crystal; space group; method; result
NbKO₃; Pm3̄m, cubic; DFT (PBEsol); unit cell volume (5 atoms) 63.29 Å³
Cd₃Ru₂V₃Ti₂; P4/mmm, tetragonal; r2SCAN meta-GGA; "cell volume 161.7 Å³; number of atoms in the cell 10; volume per atom 16.17 Å³"
TiAg₃LiSe₄; P4̄3m, cubic; r2SCAN meta-GGA; volume of the unit cell (Z = 1) 230.5 Å³
WNb₆; R3̄, rhombohedral; r2SCAN meta-GGA; "unit-cell volume (hexagonal axes) 370.2 Å³; number of atoms in the cell 21; volume per atom 17.63 Å³"
Al₅As₃Sb₂; Imm2, orthorhombic; DFT (PBE); "unit cell volume 521.2 Å³; number of formula units Z 2"
Heusler SnHfRu₂; -; B3LYP; conventional cell volume (16 atoms) 270.4 Å³
Sr2ZrSnSi2O10; P21/c; HSE06 hybrid DFT; volume of the unit cell (32 atoms) 424.0 Å³
MgH2CdO2Cl2; P3m1; WC; "unit cell volume 108.1 Å³; number of formula units Z 1"